Q: What does r²SCAN+rVV10 give for Mn3Ga(001) on CoPt(001)?
A: The work of separation W_sep is 5.27 J m⁻², the minimum atom–atom distance between film and substrate is 2.69 Å and the contact potential difference is -0.94 eV.

Q: What does r2SCAN give for Hf2RhIn [P4/mmm]?
A: The fractional change in magnetic moment per fractional change in volume is 2.71 and the bulk modulus B is 129 GPa.

Task: estimate the r2SCAN result for Au1 C2 S1 Ti4 [P-6m2, hexagonal].
Answer: partial DOS of Ti 3d states at E_F per eV and Ti atom 0.90, partial DOS of Au 5d states at E_F per eV and Au atom 0.12, partial DOS of C 2p states at E_F per eV and C atom 0.083 and partial DOS of S 3p states at E_F per eV and S atom 0.043

Q: What does r²SCAN+rVV10 give for As1 Ga3 Se3 [Cm, monoclinic]?
A: The E_form is -0.6 eV atom⁻¹.

Q: What does SevenNet-0 (machine-learned potential) give for a (11-20)-oriented La2 Sc1 Y1 surface [R3m, rhombohedral] (film 3.5 angstroms in thickness)?
A: The E_surf is 0.7 J m⁻².

Task: estimate the HSE06 result for a (010)-oriented Cu2 S3 Si1 surface [Cmc21, orthorhombic] (Cu2 S3 Si1 termination above Cu2 S3 Si1, from the bulk band edges).
Answer: surface IP 5.9 eV

Q: What does r²SCAN+rVV10 give for C12H13N3 [P-1]?
A: The electron effective mass is 3.90 m_0.

Task: estimate the r²SCAN+rVV10 shifted to the HSE06 gap result for Er3 Ho1 S8 Tl4 [R-3m, rhombohedral] (remark: 4f levels left out).
Answer: theoretical absorption edge offset above E_g 1.41 eV, optical absorption edge at 10 μm⁻¹ (direct transitions only) 3.73 eV, direct-transition absorption coefficient α(589 nm) 0.00 per μm and ideal PCE at 0.5 μm absorber thickness (direct transitions only) 1.1 %

Q: What does r²SCAN with spin–orbit coupling give for Co1 Rh2 Sn1 [I4/mmm, tetragonal]?
A: The orbital moment μ_L of Co for spins parallel to the c axis is 0.103 Bohr magnetons and the m_orb(Co) for M ∥ a is 0.098 Bohr magnetons.

Task: estimate the r2SCAN result for monocalcium dialuminate [Pmn21, orthorhombic] (remark: elastically unstable).
Answer: elastic stiffness constant C44 -3.6 GPa, elastic stiffness constant C55 9.4 GPa and elastic stiffness constant C66 16.4 GPa

Task: estimate the r2SCAN result for a (106)-oriented Ni1 Pd5 surface [P4/nmm, tetragonal].
Answer: E_surf 1.6 J m⁻²

Task: estimate the r2SCAN result for B4 O14 Pb8 [Aea2, orthorhombic].
Answer: theoretical smallest direct gap including spin–orbit coupling (SOC) 2.83 eV

Q: What does r²SCAN with spin–orbit coupling give for Co2 In2 Rh1 Sc5 [P4/mbm, tetragonal]?
A: The m_orb(Co) for M ∥ a is 0.032 Bohr magnetons.

Task: estimate the HSE06 with spin–orbit coupling result for Ba2GeP2 [P21/c].
Answer: undoped electrical conductivity over relaxation time at 600 K 0.00083 ×10¹⁸ per Ω m s and undoped electrical conductivity over relaxation time at 900 K 0.032 ×10¹⁸ per Ω m s

Q: What does r2SCAN give for Ga3 Ta2 Zr3 [P63/mcm, hexagonal]?
A: The B_0 is 145 GPa.

Q: What does r2SCAN give for Mg2Ir6B [Fm-3m]?
A: The E_form is -0.3 eV atom⁻¹.

Task: estimate the r²SCAN shifted to the HSE06 gap result for ilmenite magnesium metastannate.
Answer: index of refraction at 589 nm for light polarized perpendicular to the c-axis 1.89 and refractive index n_c at 589 nm 1.85

Q: What does r2SCAN give for the 121Sb nuclear gamma resonance (NGR) spectrum of O13 P3 Sb3 [P21/m, monoclinic]?
A: The mean isomer shift δ with respect to InSb is -3.27 mm/s.

Task: estimate the r²SCAN+rVV10 result for Cl2 I1 In3 [I4/mmm, tetragonal].
Answer: conduction-band density-of-states effective mass 0.90 m_0, effective density of states at the conduction band edge at 300 K 2.1e+19 cm^-3, energy distance from the lowest conduction band to the next 0.40 eV, effective mass (holes) 0.24 m_0, DOS effective mass m*_DOS (holes) 0.82 m_0 and effective valence band density of states (300 K) 1.9e+19 cm^-3

Q: What does r²SCAN+rVV10 give for Li2Sn2S3 [C2/m]?
A: The volume per atom is 21 Å^3/atom.

Task: estimate the r2SCAN result for VZn2 [C2/m] (on the lattice of VAu2).
Answer: theoretical energy band gap 0.0 eV

Q: What does r2SCAN give for a (211)-oriented L12 Pd3Sn surface?
A: The r2SCAN molecular adsorption energy of H2O is -0.47 eV.

Task: estimate the TASK result for ScGaN2 [Pmmn].
Answer: theoretical energy band gap 2.4 eV

Task: estimate the HSEsol result for Pt2 Ru1 Sc3 [P4/mmm, tetragonal].
Answer: density of states N(E) averaged over approximately E_F ± 0.2 eV 0.305 states/eV per atom

Task: estimate the HSE06 result for a (11-20)-oriented As4 Ga4 S1 Zn1 surface [R3m, rhombohedral] (As4 Ga4 S1 Zn1 termination above As4 Ga4 S1 Zn1, from the bulk band edges).
Answer: surface electron affinity χ 3.8 eV

Q: What does r2SCAN give for Au4 Mn1 Zn3 [I4/mmm, tetragonal]?
A: The E_form is -0.3 eV atom⁻¹.

Task: estimate the r2SCAN result for La1 Sc2 Y9 [P4/mmm, tetragonal].
Answer: density of states at the Fermi level 1.18 per eV per atom

Q: What does r²SCAN+rVV10 give for Hg3 I8 Rb2 [Cm, monoclinic]?
A: The theoretical energy band gap is 2.0 eV.

Task: estimate the r2SCAN result for Li1 Mg2 Se4 Tl1 [Cm, monoclinic].
Answer: lowest q = 0 optical phonon frequency ν_opt (minus sign if imaginary) 41.99 1/cm

Q: What does r²SCAN+rVV10 give for Mg6 O2 Os1 S6 [I4/mmm, tetragonal]?
A: The maximum spin magnetic moment on a single atom is 1.522 Bohr magnetons.

Task: estimate the r2SCAN result for BiSeO [I4/mmm] (+1% uniaxial strain along [001]).
Answer: lowest q = 0 optical phonon frequency ν_opt (minus sign if imaginary) 50.87 1/cm

Q: What does HSE06 give for C6H16N2O10Te2V2 [P-1, triclinic]?
A: The theoretical energy band gap is 4.2 eV.